Calculated properties

compound & symmetry & case & theory & remark & result \\
\hline
orthorhombic MoInO$_{4}$ & Cmmm, no. 65 & for T = 600 K & r2SCAN+U & - & median speed (heat carriers along the worst direction) 2.7 km/s; median lifetime (heat carriers along the worst direction) 2.5 ps \\
NiGeF6 & R-3 & at 300 K & r2SCAN+U & - & lattice thermal conductivity within one 100 nm grain (a) 5.8 W/(m K); lattice thermal conductivity within one 100 nm grain (b) 5.8 W/(m K); lattice thermal conductivity within one 100 nm grain (c) 7.7 W/(m K) \\
HgAuTeI & Pmma & (101) surface & r2SCAN+rVV10 & - & surface energy 0.3 J/m² \\
monoclinic PuCaO$_{2}$Br & P2$_{1}$/m, no. 11 & - & DFT-r2SCAN & - & energy above hull 27 meV/atom; cohesive energy 5.50 eV/atom; density 6.16 g/cm³; formation energy with spin-orbit coupling -3.009 eV/atom \\
orthorhombic InZnAsSe & Pmn2$_{1}$, no. 31 & - & r2SCAN+rVV10 & - & formation energy -0.6 eV per atom \\
tetragonal BaSiP$_{2}$ & I-42d, no. 122 & - & r2SCAN+rVV10 & - & distance to the next valence band 0.83 eV \\
orthorhombic ZnPrCsSe$_{3}$ & Cmcm, no. 63 & - & DFT-HSE06 & 4f levels left out & calculated band gap 2.9 eV \\
rhombohedral TcSr$_{3}$N$_{3}$ & R-3, no. 148 & - & DFT-r2SCAN & - & interband ε2 (3 eV) 5.7; interband ε2 (5 eV) 4.4 \\
orthorhombic AgNO$_{2}$ & Imm2, no. 44 & - & DFT-r2SCAN & - & refractive indices for light polarised (along a) 1.762; refractive indices for light polarised (along b) 2.274; refractive indices for light polarised (along c) 2.046 \\
alpha-Li$_{2}$O & - & - & PET-OMAD-S (machine-learned potential) & - & longitudinal speed of sound in a polycrystal 9.098 km/s; transverse speed of sound in a polycrystal 5.794 km/s; elastic Debye temperature 948.1 K \\
Pt on AlP(110) & - & - & r2SCAN with HSE06 band edges & this method failed a lab check: a barrier's change between two contacts on one III–V crystal; this method failed a lab check: a barrier's change between two nitrides or other such compounds on Si or Ge & electron barrier 0.93 eV; hole barrier 1.33 eV \\
rhombohedral ordered CaTe$_{0.5}$S$_{0.5}$ & R-3m, no. 166 & - & r2SCAN+rVV10 & - & volume 27 Å³ per atom \\
tetragonal Au$_{5}$MgAs & P4/mmm, no. 123 & - & DFT-r2SCAN & - & reflectance (450 nm) 59 %; reflectance (550 nm) 69 %; reflectance (633 nm) 75 %; reflectance (650 nm) 77 % \\
tetragonal GaNbIr$_{2}$ & I4/mmm, no. 139 & - & DFT-r2SCAN & - & electrons per atom (filled shells, Ir 5d) 7.9; band centre from the Fermi level (filled shells, Ir 5d) -3.65 eV; electrons per atom (filled shells, Nb 4d) 4.1; band centre from the Fermi level (filled shells, Nb 4d) -3.95 eV; electrons per atom (filled shells, Ga 4s) 1.1; band centre from the Fermi level (filled shells, Ga 4s) -8.27 eV \\
monoclinic Ir$_{3}$Sr$_{2}$O$_{8}$ & C2/m, no. 12 & - & DFT-r2SCAN & - & hole mass (along b) 2.1 m_e; hole mass (at 2° from c) 4.1 m_e; hole mass (at 2° from the normal to the bc plane) 8.6 m_e \\
triclinic C$_{18}$H$_{16}$BrNO$_{2}$ & P-1, no. 2 & - & r2SCAN+rVV10 & - & quadrupole coupling size (Br) 543 MHz; highest NQR line (Br) 272 MHz \\
orthorhombic PbBa$_{3}$Te$_{4}$ & Pmmm, no. 47 & - & r2SCAN+rVV10 & - & nearest neighbours (Pb–Te) 3.36 Å; nearest neighbours (Ba–Te) 3.42 Å \\
orthorhombic PdCaO$_{3}$ & Imma, no. 74 & - & r2SCAN shifted to the HSE06 gap & - & calculated onset above band gap 0.61 eV; onset of direct absorption at 10 per μm 2.11 eV; direct absorption at 589 nm 9.8 per μm; efficiency of an ideal solar cell 0.5 μm thick by direct absorption 16.1 % \\
orthorhombic Mg$_{14}$CuCaO$_{16}$ & Pmmm, no. 47 & - & DFT-r2SCAN & - & bulk modulus 162 GPa \\
cubic AlGaScLa & F-43m, no. 216 & - & DFT-r2SCAN & - & plasma frequency 3.95 eV; rms Fermi velocity 5.81 ×10⁵ m/s; resistivity times mean free path 19.9 ×10⁻¹⁶ Ω m² \\
orthorhombic CaO$_{2}$ & Pna2$_{1}$, no. 33 & -3% (001) biaxial strain & BLYP & - & volume 13 Å³ per atom \\
PdAu2Zn5 & I4/mmm & - & DFT-r2SCAN & - & bulk modulus 131 GPa \\
rhombohedral ordered Sn$_{0.25}$Si$_{0.75}$ & R3m, no. 160 & lattice parameters set to GeSi$_{3}$ values & rSCAN & - & density of states within about 0.2 eV of the Fermi level 0.040 states/eV per atom \\
tetragonal Bi$_{3}$AlHf$_{2}$ & P-4m2, no. 115 & - & DFT-r2SCAN & - & formation energy -0.2 eV per atom \\
TlNO$_{3}$-III & - & - & DFT-r2SCAN & - & elastic constant (C11) 43.7 GPa; elastic constant (C12) 18.6 GPa; elastic constant (C13) 25.9 GPa; elastic constant (C22) 47.1 GPa; elastic constant (C23) 18.2 GPa; elastic constant (C33) 41.0 GPa \\
HoFeAl$_5$ & P4/mmm & - & DFT-r2SCAN & - & shear modulus 74 GPa; Young's modulus 175 GPa \\
PtSn2Nb2S10 & P-3m1 & at 6 GPa & HSE06+D3(BJ) & - & calculated band gap 0.0 eV \\
monoclinic SiS$_{2}$ & P2$_{1}$/c, no. 14 & oxygen atom occupying a sulfur lattice site, lattice site 4e (0.25, 0.14, 0.49), growth environment where the defect forms most readily & r2SCAN+rVV10 with HSE06 band edges & - & formation energy with Fermi level in mid gap 0.47 eV \\
orthorhombic AlAu$_{3}$ & Immm, no. 71 & - & DFT-r2SCAN & - & shear modulus 27.8 GPa; Young's modulus 78.0 GPa; Poisson ratio 0.40; density 15.2 g/cm³; hydrostatic bulk modulus 131 GPa; universal anisotropy index 2.8 \\
tetragonal Sn$_{2}$CaS$_{3}$ & I4/mmm, no. 139 & +1.5% strain along the [100] axis, no transverse cell relaxation & DFT-r2SCAN & - & energy relative to the unstrained cell 1.459 meV/atom; uniaxial stress, positive in tension 1.528 GPa \\
tetragonal AgK$_{4}$Br$_{5}$ & I4, no. 79 & - & DFT-HSE06 & - & calculated band gap 4.2 eV \\
tetragonal AlRh$_{5}$Mg$_{2}$Si$_{2}$ & P4/mbm, no. 127 & - & DFT-r2SCAN & - & states at the Fermi level 0.24 per eV per atom \\